Simulation summary

Formula	Symmetry	System	Theory	Remark	Highest optical phonon frequency at Γ [cm-1]	measured
rock salt SnTe	Fm-3m	-0.75% strain applied along the [001] axis	vdW-DF3-opt1	doubtful; without LO-TO splitting	15	unstrained SnTe (rock salt, Fm-3m): zone-centre TO phonon = 3.2 meV (4 K)